ordered Mg0.5Cd0.25Zn0.25Se in Cm by rVV10 (remark: doubtful: it includes the strain energy of another functional's geometry) → ΔE_f -0.93 eV atom⁻¹
In2ZnHf6 in P-62m by DFT (r2SCAN) → DOS at E_F with SOC 0.76 per eV per atom
Pt7RhNi4 in P-1 by DFT (r2SCAN) → magnetization M 0.60 μ_B/atom
CoSeO3·H2O in P2_1/c by r²SCAN+U+rVV10 and HSE06 → strongest IR peak position 625 1/cm, band strength A of the most intense IR absorption 757 km/mol, total infrared intensity 5161 km/mol, maximum polar LO phonon wavenumber 3612 1/cm